First-principles data

Q: What does optB88-vdW give for kotulskite (palladium monotelluride) [P63/mmc, #194]?
A: The cell volume is 91.51 Å³ and the number of formula units Z is 2.

Task: estimate the EAM (force field) result for NiPt8Fe7 [Cmmm, #65].
Answer: cell volume 409.9 Å³ and number of formula units Z 2

Task: estimate the DFT (PBEsol) result for yttrium borate [R-3c, #167].
Answer: cell volume (hexagonal axes, 30 atoms) 352.2 Å³

Task: estimate the r2SCAN+rVV10 result for PrK2SbS4 [P21, #4].
Answer: cell volume 439.4 Å³ and number of atoms in the cell 16

Q: What does DFT (r2SCAN) give for Re2MoB [Cmcm, #63]?
A: The cell volume (16 atoms) is 200.6 Å³.

Q: What does DFT (r2SCAN) give for InIrO4 [P2/c]?
A: The cell volume is 141.2 Å³, the number of atoms in the cell is 12 and the volume per atom is 11.77 Å³.

Q: What does DFT (r2SCAN) give for empressite (AgTe)?
A: The cell volume (32 atoms) is 858.6 Å³.

Q: What does DFT (PBEsol) give for InAg4 [C2/m, #12]?
A: The cell volume (Z = 2) is 175.2 Å³.

Task: estimate the MACE-MPA-0 (machine-learned potential) result for Sc4YBN6 [P3m1].
Answer: cell volume 166.6 Å³, number of formula units Z 1 and volume per atom 13.89 Å³

Task: estimate the PET-MAD-S 1.6+D3(BJ) (machine-learned potential) result for AsPN2Cl4 [Cm].
Answer: cell volume (16 atoms) 375.6 Å³ and volume per atom 23.48 Å³

Task: estimate the r2SCAN+rVV10 result for DyB2O4I [P-1, #2].
Answer: cell volume 255.2 Å³ and number of formula units Z 2

Q: What does DFT (r2SCAN) give for Ti6N7 [Cm]?
A: The cell volume is 1563 Å³, the number of formula units Z is 12 and the volume per atom is 10.02 Å³.